{"formula": "TaNbMo2", "sg": "Fm-3m", "case": "on the lattice of TaWMo2", "xc": "DFT-PBEsol", "computed energy band gap [eV]": 0.0}
{"formula": "strontium sulfate", "sg": "Cmcm", "xc": "hybrid DFT (HSE06)", "computed energy band gap [eV]": 7.7}
{"formula": "ordered LaI2.25Br0.75", "sg": "P1", "xc": "hybrid DFT (HSE06)", "computed energy band gap [eV]": 3.4}
{"formula": "anti-CdCl2-type Cs2O", "sg": "R-3m", "xc": "an optimally tuned hybrid with spin-orbit coupling", "computed energy band gap [eV]": 2.6, "expt.": "band gap 2.0 eV (n-type)"}
{"formula": "Zr2Rh", "sg": "I4/mcm", "xc": "DFT (r2SCAN)", "computed energy band gap [eV]": 0.0, "expt.": "band gap 0 eV (a metal, no gap)"}
{"formula": "Na2MgRuH6", "sg": "Fm-3m", "xc": "hybrid DFT (HSE06)", "computed energy band gap [eV]": 2.7}
{"formula": "SrHg2F6", "sg": "I4/mmm", "xc": "DFT (r2SCAN)", "computed energy band gap [eV]": 2.4}
{"formula": "cubic sodium selenoantimonate", "case": "(001) in-plane biaxial strain of +1.5%, no out-of-plane cell relaxation", "xc": "HSE06@PBE", "computed energy band gap [eV]": 2.0}
{"formula": "lithium gallium telluride", "sg": "P-42c", "xc": "hybrid DFT (HSE06)", "computed energy band gap [eV]": 1.5, "expt.": "LiGaTe2 (chalcopyrite, I-42d): band gap 2.41 eV (single crystal, 298 K)"}
{"formula": "KCdAu3(CN)6", "sg": "P312", "xc": "r2SCANh", "computed energy band gap [eV]": 3.1}
{"formula": "Cs2HgSe", "sg": "Fm-3m", "xc": "DFT-PBE", "computed energy band gap [eV]": 1.7}
{"formula": "Al4Si4C7", "sg": "R-3m", "xc": "r2SCAN+rVV10", "computed energy band gap [eV]": 1.2}